Computed values

r2SCAN gives Au₄Pd₃Pt (space group I4/mmm, no. 139) a mean imaginary dielectric constant ε₂ due to interband transitions at wavelengths of 800 to 2500 nm of 28. r2SCAN+rVV10 gives Hg₂I₆Tl₂Zr (space group C2/m, no. 12) a formation energy from the elements of -0.7 eV atom⁻¹. r2SCAN+rVV10 predicts that the BaF₂(111) [Fm3̄m]/SrTiO₃(110) [Pm3̄m] interface has an interfacial work of separation of 1.13 J/m², a minimum atom–atom distance between film and substrate of 2.05 Å and an interfacial dipole shift of -1.28 eV. r2SCAN+rVV10 gives zinc metagermanate (ZnGeO₃) (space group Pmma, no. 51) a formation energy from the elements of -1.7 eV atom⁻¹. HSE06 + SOC gives holes in Ga2TeSe2 (space group I41md) a max. power factor/τ (Seebeck magnitude ≥ 100 μV/K, T = 300 K) of 2.5 ×10¹⁰ W/(m K² s). r2SCAN+rVV10 predicts that O₃SScTa (space group Pmmm, no. 47) has a formation energy from the elements of -2.8 eV atom⁻¹. r2SCAN+U gives FeMgO₇P₂ (space group P1̄, no. 2) a Fe 3d orbital occupancy per atom of 6.2, an occupied Fe 3d band centre relative to the VBM of -3.16 eV, a P 3p orbital occupancy per atom of 1.1, an occupied P 3p band centre relative to the VBM of -6.90 eV, an O 2p orbital occupancy per atom of 5.1 and an occupied O 2p band centre relative to the VBM of -4.54 eV. r2SCAN gives AsCu₃F₁₂ (space group Im3̄m, no. 229) a N(EF) of 0.40 per eV per atom. HSE06 predicts that P incorporated on the Si sublattice next to Cl incorporated on the C sublattice in 4H-silicon carbide has a (3+/2+) triple donor level above the valence band of 0.78 eV, a (3+/2+) triple donor level below the conduction band of 2.36 eV, a (2+/+) double donor level above the valence band of 2.29 eV, a (2+/+) double donor level below the conduction band of 0.85 eV, a (+/0) donor level above the valence band of 2.55 eV and a donor ionization energy (+/0) of 0.59 eV. HSE06 predicts that FeHLi₃O₈P₂ (space group P1̄, no. 2) has a theoretical smallest direct gap of 4.35 eV. r2SCAN predicts that Ge₂Pd₁₃ (space group P1̄, no. 2) has a palladium 4d density of states at the Fermi energy per eV per palladium atom of 0.64, a germanium 4s density of states at the Fermi energy per eV per germanium atom of 0.089 and a germanium 4p density of states at the Fermi energy per eV per germanium atom of 0.22. r2SCAN gives CuTiZn₆ (space group P4/mmm, no. 123) a ħω_p (intraband, unscreened) of 5.21 eV, a lowest of the three principal unscreened plasma energies of 3.96 eV, a lowest volume plasmon energy Ep of 13.94 eV, a plasmonic figure of merit −ε′/ε″ at 633 nm of 0.11, an absorptance averaged over the solar spectrum in the opaque limit of 38 % and a T_lum (film thickness 10 nm) of 16 %. PBEsol gives MgPb₄Se₂Te₃ (space group R3m, no. 160) a direction-averaged hole mass mh (harmonic mean) of 0.135 m_0. r2SCAN predicts that BiCaO₅V(011) surface (space group Pbca, no. 61) (outermost layer O, subsurface CaV) has a surface energy σ of 0.8 J/m². r2SCAN predicts that F₃NbO₃Ta (space group R3m, no. 160) has a maximum atomic magnetic moment μ_max of 0.23 μ_B, a magnetization of 0.00 T, a Fermi-level spin polarization magnitude of 0.00 % and a magnetic energy difference ΔE = E_other − EFM (lowest-energy other order) of -22.2 meV per magnetic atom. r2SCAN predicts that Li4Sc3PuS8 (space group R-3m) has a me* (DOS) of 0.76 m_0, a NC (300 K) of 1.7e+19 cm^-3, an energy separation to the next conduction band of the same spin of 0.00 eV, an energy separation to the opposite-spin conduction band minimum of 0.12 eV, a mh* of 6.6 m_0 and a hole density-of-states effective mass of 3.1 m_0.